Simulation summary

Compound & Symmetry & Case & Method & Remark & Result \\
\hline
CrZn5 & P-62m & - & DFT (r2SCAN) & - & shortest Zn–Zn distance 2.67 Å; nearest-neighbour Cr–Zn distance 2.73 Å \\
HfZr$_3$O$_8$ & I-42m, #121 & - & hybrid DFT (HSE06) & doubtful: the differences between the cells may be largely numerical noise or rounding & onset energy of strong light absorption (abs. coeff. 10/μm) 5.909 eV; extinction coefficient k at 193 nm 0.456 \\
Ga3AlSe3S & P3m1 & +1.5% biaxial strain in the (0001) plane & HSE06+D3 & - & computed minimum direct energy gap 1.880 eV; strain-induced change in total energy 4.066 meV atom⁻¹; half-trace of the in-plane stress tensor (compression negative) 1.815 GPa \\
Hf$_3$S$_5$Te & P31m, #157 & - & SG4 & - & hole effective mass (harmonic mean over directions) 0.356 m_e \\
KTlZrTe3 & P21/m & - & r2SCAN+rVV10 shifted to the HSE06 gap & - & refractive index for 589 nm light polarised parallel to the b-axis 2.75; 589 nm refractive index along an indicatrix axis inclined at 29° to a 3.24; refractive index at 589 nm at 34° to the c axis 3.49 \\
NbS2ICl & P-1 & - & r2SCAN+rVV10 & - & E$_f$ -1.02 eV atom⁻¹ \\
Ba$_5$B$_4$O$_{10}$F$_2$ & C2/c, #15 & mobile electrons & HSE06+SOC & - & S (600 K, doping 1e+18 cm⁻³) -563 uV/K; S (600 K, doping 1e+19 cm⁻³) -367 uV/K; S (600 K, doping 1e+20 cm⁻³) -192 uV/K; S (600 K, doping 1e+21 cm⁻³) -49 uV/K \\
Zr$_4$Ti$_4$SiGe$_3$ & I4mm, #107 & - & HISS & - & volume per atom 17.8 Å³ per atom \\
ZnPdTeO$_6$ & P-31c, #163 & mobile electrons & r2SCAN+SOC & - & peak relaxation-time-normalized power factor at 300 K 24 ×10¹⁰ W/(m K² s); peak relaxation-time-normalized power factor at 600 K 37 ×10¹⁰ W/(m K² s); peak relaxation-time-normalized power factor at 900 K 41 ×10¹⁰ W/(m K² s) \\
hexagonal BN(0001)/CaMoO$_4$(101) heterojunction & - & - & r2SCAN+rVV10 with HSE06 band edges & - & valence band discontinuity ΔE$_v$ (positive if higher in the film) 0.260 eV; conduction band discontinuity ΔE$_c$ (positive if higher in the film) 0.958 eV \\
baddeleyite-type hafnia & - & Cu–Lu complex ($\mathrm{Cu_{i}}$–$\mathrm{Lu_{Hf}}$) & hybrid DFT (HSE06) & - & E$_b$ (> 0 is attractive) for Fermi level at the host's own trapped hole's level 0.37 eV; E$_b$ (> 0 is attractive) for E$_F$ at midgap 0.34 eV; E$_b$ (> 0 is attractive) for E$_F$ at the CBM 0.00 eV; E$_b$ (> 0 is attractive) for neutral pair from neutral constituents 4.85 eV \\
Pm-3m FeNi3(111) on Pmmn Cu3Al(001) & - & - & r2SCAN+rVV10 & - & W$_{sep}$ 3.85 J m-2; minimum atom–atom distance between film and substrate 2.41 Å; work function difference (film minus the substrate) 0.276 eV \\